First-principles data

Task: estimate the PBEsol+D3 result for Cd3Mg3SeTe5 (P3m1, No. 156).
Answer: volume of the conventional unit cell (12 atoms) 377.8 Å³

Q: What does PET-MAD-S 1.6 (machine-learned potential) give for B4PAsSb2 (Pmm2, No. 25)?
A: The volume of the conventional unit cell (Z = 1) is 121.6 Å³ and the volume per atom is 15.21 Å³.

Task: estimate the DFT-LDA result for ZnPb3O4 (P4/mmm, No. 123).
Answer: volume of the conventional unit cell (Z = 1) 128.9 Å³

Q: What does r2SCAN+rVV10 give for LiCs2As (Cmcm, No. 63)?
A: The volume of the conventional unit cell is 582.9 Å³ and the number of atoms in the cell is 16.

Q: What does PBE+U give for cubic disilver oxide?
A: The volume of the conventional unit cell (Z = 2) is 111.5 Å³.

Task: estimate the DFT (PBEsol) result for anatase hafnium(IV) oxide (I41/amd, No. 141).
Answer: volume of the conventional unit cell 166.1 Å³ and number of atoms in the cell 12

Task: estimate the r2SCAN meta-GGA result for MgCu2SiSe2S2 (C2, No. 5).
Answer: volume of the conventional unit cell 322.9 Å³ and number of formula units Z 2

Task: estimate the DFT (PBEsol) result for MgGaInO4 (R3m, No. 160).
Answer: volume of the conventional unit cell (hexagonal axes) 244.8 Å³, number of atoms in the cell 21 and volume per atom 11.65 Å³

Task: estimate the DFT (PBEsol) result for SnO2 (tin(IV) oxide) (Pnma, No. 62).
Answer: volume of the conventional unit cell (12 atoms) 140.5 Å³

Q: What does r2SCAN meta-GGA give for SrInP (P4/nmm)?
A: The volume of the conventional unit cell (Z = 2) is 174.7 Å³ and the volume per atom is 29.12 Å³.

Q: What does r2SCAN+U give for IrVO5 (Pnma)?
A: The volume of the conventional unit cell is 428.1 Å³ and the number of formula units Z is 4.

Q: What does DFT (PBEsol) give for ordered Mg0.5Cd0.5Te (R3m, No. 160)?
A: The volume of the conventional unit cell (hexagonal axes) is 406.0 Å³, the number of atoms in the cell is 12 and the volume per atom is 33.83 Å³.

Task: estimate the r2SCAN+rVV10 result for AgCeTeSe (R-3m, No. 166).
Answer: volume of the conventional unit cell (hexagonal axes) 686.9 Å³, number of formula units Z 6 and volume per atom 28.62 Å³

Task: estimate the DFT (PBEsol) result for BaO (P63mc).
Answer: volume of the conventional unit cell 189.2 Å³ and number of formula units Z 4

Task: estimate the HSE06 hybrid DFT result for Sn2InPt3La3 (Amm2, No. 38).
Answer: volume of the conventional unit cell 426.5 Å³, number of formula units Z 2 and volume per atom 23.70 Å³

Q: What does r2SCAN meta-GGA give for RhAsSe (P213, No. 198)?
A: The volume of the conventional unit cell (Z = 4) is 212.8 Å³.

Q: What does r2SCAN+rVV10 give for NiTe3 (R-3)?
A: The volume of the conventional unit cell (hexagonal axes, Z = 6) is 587.0 Å³ and the volume per atom is 24.46 Å³.

Q: What does r2SCAN+rVV10 give for BeTb32Po31 (Pm-3m, No. 221)?
A: The volume of the conventional unit cell is 1999 Å³ and the number of formula units Z is 1.

Q: What does DFT (PBEsol) give for B2 RuHf?
A: The volume of the conventional unit cell (2 atoms) is 33.03 Å³.

Q: What does r2SCAN meta-GGA give for MoAl12Sr7O24Se2 (Cm, No. 8)?
A: The volume of the conventional unit cell is 1596 Å³ and the number of atoms in the cell is 92.

Q: What does HSE06 hybrid DFT give for AgSc5S8 (F-43m, No. 216)?
A: The volume of the conventional unit cell is 1238 Å³ and the number of formula units Z is 4.

Task: estimate the MACE-MPA-0 (machine-learned potential) result for Cr6V7 (R-3m, No. 166).
Answer: volume of the conventional unit cell (hexagonal axes, 39 atoms) 500.4 Å³

Task: estimate the r2SCAN meta-GGA result for BiYBa2O6 (C2/m, No. 12).
Answer: volume of the conventional unit cell (20 atoms) 317.2 Å³

Task: estimate the r2SCAN+rVV10+SOC result for Li2TlBiBr6 (R-3).
Answer: volume of the conventional unit cell (hexagonal axes) 971.8 Å³ and number of formula units Z 3